At the PET-OMAD-S (machine-learned potential) level, tetragonal Al₄CuMo in P4/mmm, no. 123 shows a unit-cell volume of 100.8 Å³, a number of atoms in the cell of 6 and a volume per atom of 16.81 Å³.

According to r2SCAN+rVV10, triclinic MoNPSe₃ in P1̄, no. 2 has a unit-cell volume (Z = 8) of 958.6 Å³.

At the r2SCAN+rVV10 level, tetragonal BiSr₂ in I4/mmm, no. 139 shows a unit cell volume (Z = 4) of 464.8 Å³ and a volume per atom of 38.73 Å³.

At the DFT (PBE) level, CsSc(SeO3)2 in Pnma shows a volume of the conventional unit cell (Z = 4) of 740.8 Å³.

According to HSE06 hybrid DFT, tetragonal AlRuW₂ in I4/mmm, no. 139 has a unit cell volume of 117.9 Å³ and a number of atoms in the cell of 8.

At the DFT-LDA level, O3-NaO₂Sc shows a cell volume V (hexagonal axes) of 133.6 Å³, a number of atoms in the cell of 12 and a volume per atom of 11.14 Å³.

According to DFT-LDA, tetragonal CuSe₂Tl in I4̄2d, no. 122 has a conventional cell volume of 387.2 Å³ and a number of formula units Z of 4.

According to HISS+SOC, hexagonal Cd₂Nb in P6/mmm, no. 191 has a unit cell volume (Z = 1) of 57.97 Å³.

At the MACE-MPA-0 (machine-learned potential) level, orthorhombic SeTe₂Zn₃ in Imm2, no. 44 shows a cell volume V of 331.8 Å³, a number of formula units Z of 2 and a volume per atom of 27.65 Å³.

At the r2SCAN+U level, NiTc2O8 in P-3c1 shows a cell volume V of 346.5 Å³, a number of atoms in the cell of 22 and a volume per atom of 15.75 Å³.

At the r2SCAN+rVV10 level, tetragonal F₆NbSn in I4/m, no. 87 shows a volume of the conventional unit cell of 505.6 Å³ and a number of formula units Z of 4.

At the r2SCAN meta-GGA level, Ti3NiH4 in P4/mmm shows a cell volume V of 69.52 Å³ and a number of atoms in the cell of 8.

According to optB88-vdW, Fe2Cr3Se8 in R3m has a cell volume V (hexagonal axes) of 836.1 Å³ and a number of atoms in the cell of 39.

According to rev-vdW-DF2, NbOCl2 in C2/m has a cell volume (Z = 4) of 320.9 Å³.

At the DFT (PBEsol) level, tetragonal NiSiZr in I4/mmm, no. 139 shows a unit-cell volume (12 atoms) of 177.7 Å³.

At the DFT (PBE) level, TlZnF3 in Pm-3m shows a cell volume V (Z = 1) of 74.10 Å³.

According to SevenNet-0 (machine-learned potential), rhombohedral F₁₂LiNaSb₂ in R3̄m, no. 166 has a unit cell volume (hexagonal axes) of 827.5 Å³ and a number of formula units Z of 3.

At the HSE06 hybrid DFT level, rhombohedral Au₂CuIn₆Pd₃ in R3̄, no. 148 shows a conventional cell volume (hexagonal axes) of 754.1 Å³ and a number of atoms in the cell of 36.

At the HISS+SOC level, tetragonal CuSnSr in P4/nmm, no. 129 shows a cell volume of 157.3 Å³, a number of formula units Z of 2 and a volume per atom of 26.21 Å³.

At the DFT (PBEsol) level, cubic GeSe shows a volume of the unit cell (8 atoms) of 171.4 Å³.

According to LAK, Mg2ZnSeTe2 in I-4m2 has a unit cell volume of 364.5 Å³, a number of formula units Z of 2 and a volume per atom of 30.37 Å³.

According to DFT (PBE), In3Ga2BN6 in P3m1 has a unit cell volume of 155.6 Å³ and a number of formula units Z of 1.

At the SevenNet-l3i5 (machine-learned potential) level, monoclinic Mn₂OS in P2₁/m, no. 11 (remark: doubtful: it relaxed to a cell whose proportions differ from the given one's by over 8%) shows a unit cell volume (8 atoms) of 126.8 Å³ and a volume per atom of 15.85 Å³.

At the HSEsol level, A15 Zr3Au in Pm-3n shows a unit cell volume (8 atoms) of 162.4 Å³.

According to DFT (PBE), tetragonal BNi₅ in I4/mmm, no. 139 has a unit cell volume (Z = 2) of 125.8 Å³.

At the DFT (PBEsol) level, tetragonal AsW in P4/nmm, no. 129 shows a unit cell volume of 61.81 Å³ and a number of formula units Z of 2.

According to PET-OMAD-S (machine-learned potential), orthorhombic AsCd₃P in Cmme, no. 67 has a unit cell volume (Z = 4) of 486.3 Å³.

According to HSE06+D3, orthorhombic BaTe in Cmcm, no. 63 has a volume of the unit cell (8 atoms) of 303.2 Å³.

At the DFT (PBEsol) level, monoclinic Au₂O₃Si in Cc, no. 9 shows a conventional cell volume of 338.1 Å³, a number of formula units Z of 4 and a volume per atom of 14.09 Å³.

At the PET-OMAD-S (machine-learned potential) level, monoclinic GeO₂ shows a unit cell volume of 167.1 Å³ and a number of formula units Z of 6.

At the r2SCAN meta-GGA level, cubic Co₄RhTi in F4̄3m, no. 216 shows a cell volume (24 atoms) of 291.8 Å³.

According to r2SCAN+rVV10, monoclinic Al₂Te₅ in C2/m, no. 12 has a unit cell volume (Z = 2) of 457.1 Å³.